DFT results

Pb4SnTeS4 (R3m) was studied in r2SCAN+rVV10, where its net magnetic moment μ equals 0.00 μB per atom.
Within PBE0+SOC, Cd4Pb2SSe5 (P3m1) is found to have a calculated band gap of 1.92 eV.
Within HSE06, Cs24Pr7LuSb16O48 (P-3m1) (remark: 4f levels left out) is found to have a calculated band gap of 3.93 eV.
Within r2SCAN+rVV10, SrCaCo (C2/m) is found to have a d(log moment)/d(log volume) of 0.37 and a bulk modulus under hydrostatic loading of 17.1 GPa.
P21/c Pt5Se4(001) on Fm-3m Na2Se(110) was studied in r2SCAN+rVV10 with HSE06 band edges (remark: this method failed a lab check: a barrier's change between two metals on one substrate), where its Schottky barrier Φ_n equals 1.30 eV and its Schottky barrier Φ_p equals 1.64 eV.
Within r2SCAN+rVV10, Ba16GeO17 (P21/m) is found to have a calculated Kane energy E_P of the lowest direct interband transition of 0.09 eV.
beta-hafnium nitride iodide was studied in r2SCAN+rVV10, where its Hf-projected mean phonon frequency equals 150 cm⁻¹, its N-projected mean phonon frequency equals 531 cm⁻¹ and its I-projected mean phonon frequency equals 108 cm⁻¹.
Sr2YPt4Sn3 (P-4m2) was studied in r²SCAN, where its ΔE_f equals -0.94 eV per atom.
Zn4MnS5 (P3m1) (at 300 K) was studied in r²SCAN, where its lattice thermal conductivity κ_L in the a direction equals 22 W/mK, its phonon thermal conductivity along b equals 22 W/mK and its lattice thermal conductivity along the c axis equals 14 W/mK.
The (010) surface plane of TaZnAl (Cmcm) was studied in r²SCAN, where its surface energy γ equals 2.18 J m⁻².
Ti2Fe2IrPtGa2 (P-4m2) was studied in r²SCAN, where its electronic density of states N(E_F) with SO coupling equals 0.28 per eV per atom.
Within HSE06, AgCrIrO6 (P-31c) is found to have a calculated band gap of 0.14 eV.
Li2CaSn2Te4 (R-3m) (carriers: holes, per-atom: 0.05) was studied in r²SCAN, where its r2SCAN superconducting transition temperature at a doping of 0.05 holes per atom equals 0.9 K, its superconducting T_c from an anisotropic r2SCAN calculation at a hole concentration of 0.05 per atom equals 1.1 K, its r2SCAN electron-phonon coupling constant λ at a doping of 0.05 holes per atom equals 0.47 and its ω_log (r2SCAN, 0.05 holes/atom) equals 9.1 meV.
Within r²SCAN, Mo4Rh8Co3Ni (Cm) is found to have a ΔE_f of -0.15 eV per atom.
Na2Tl3PuO6 (C2/m) was studied in r2SCAN shifted to the HSE06 gap, where its calculated optical absorption onset relative to E_g equals 0.46 eV, its direct-transition absorption onset at α = 10 × 10⁴ cm⁻¹ equals 2.76 eV, its direct absorption coefficient at 589 nm equals 0.099 per μm and its theoretical maximum power conversion efficiency of a 0.5 μm thick solar cell from direct absorption equals 12.9 %.
Within DD-RSH-CAM, Li replacing Zn (LiZn) in ZnAl2GeN4 (I-42m) (remark: further charges may be stable) is found to have a (0/-1) defect level above the top of the valence band of 1.41 eV and a (0/-1) defect level below the bottom of the conduction band of 3.47 eV.